Task: estimate the r2SCAN+rVV10 result for hexagonal CdSe(11-20) with a Ca2Ta2O7(100) overlayer.
Answer: work of separation 0.84 J m⁻², shortest nearest-neighbour distance across the interface 2.26 Å and interface dipole 0.14 eV

Task: estimate the r2SCAN+rVV10 result for Ag2F7Si (C2/c).
Answer: average Bader volume of Ag 16.5 Å3, average Bader volume of Si 2.3 Å3 and average Bader volume of F 12.1 Å3